Computed values

a-Ca64La10Ti26 by DFT-r2SCAN (remark: a learned potential made the glass; the alloy has partly unmixed; this method failed its lab check) => total thermal conductivity (100 K) 1.94 W/(m K), total thermal conductivity (150 K) 2.79 W/(m K), total thermal conductivity (200 K) 3.62 W/(m K), total thermal conductivity (250 K) 4.45 W/(m K), total thermal conductivity (400 K) 6.90 W/(m K), total thermal conductivity (500 K) 8.52 W/(m K)
Rb6PuI8 (R-3) by r2SCAN+U => nearest neighbours (Pu–I) 3.27 Å, nearest neighbours (Rb–I) 3.69 Å
Ba2Au (Amm2, No. 38) by LAK (remark: doubtful: it includes the strain energy of another functional's geometry) => energy of formation -0.59 eV/atom
Y4GePTe2 (P2/m, No. 10) by r2SCAN+rVV10 => wavelength (dip in reflectance) 480 nm, reflectance (dip in reflectance) 31 %
Y4Ir7Si6 (Im-3m) by DFT-r2SCAN => colour CIELAB (L*) 75, colour CIELAB (a*) -4, colour CIELAB (b*) -2, colour CIELAB (C*) 4
C7H11N3O2S (P-1, No. 2) by r2SCAN+rVV10 => energy above hull 323 meV/atom, cohesive energy 4.40 eV/atom, density 1.50 g/cm³
Mg3Zn4Si2 (P-62m, No. 189) by PET-OMAD-S (machine-learned potential) => energy of formation -0.08 eV/atom
Pd3GeAs (Pmc21, No. 26) by DFT-r2SCAN => field gradient Vzz (Ge) 11.2 ×10²¹ V/m², field gradient's asymmetry (Ge) 0.39, quadrupole coupling size (Ge) 53.2 MHz, highest NQR line (Ge) 8.76 MHz, field gradient Vzz (As) -9.02 ×10²¹ V/m², field gradient's asymmetry (As) 0.25
Fe2NiCu (Pmmm, No. 47) by DFT-r2SCAN => resistivity times mean free path along worst axis 10.5 ×10⁻¹⁶ Ω m², spin polarisation of current 58 %
copper antimony ditelluride (CuSbTe2) (Pnma, No. 62), temperature: 600, bands: hse06, carriers: holes, doping: 19 by perturbation theory (r2SCAN) => electronic permittivity, as AMSET was given it 20.1
Cu2CrO5 (I41/a) by r2SCAN+U => largest altermagnetic splitting 0.50 eV, mean altermagnetic splitting 0.087 eV, lead of the best altermagnetic order over the best other 1.0 meV per magnetic atom
YZrFe2CGe2 (Cm, No. 8) by PET-OMat-S (machine-learned potential) => energy of formation -0.58 eV/atom